Simulation summary

When B2 NiMn (Pm-3m) is calculated with DFT (LDA), the unit cell volume is 22.61 Å³ and the number of atoms in the cell is 2.